Calculated properties

MnTi(BO₃)₂ in No. 148 | r2SCAN+U | vib. entropy (50 K) 4 J/(mol K) | vib. entropy (100 K) 25 J/(mol K) | vib. entropy (200 K) 83 J/(mol K) | vib. entropy (298 K) 137 J/(mol K) | vib. entropy (600 K) 268 J/(mol K) | vib. entropy (1000 K) 382 J/(mol K)
Ca₂Rh₃In in No. 166 | r2SCAN | E_above_hull 9 meV atom⁻¹ | cohesive energy (E_coh) 4.34 eV per atom | D(EF) 0.52 per eV per atom | band value of the electronic specific heat coefficient 7.32 mJ/(mol K²) | ρ 7.29 g/cm³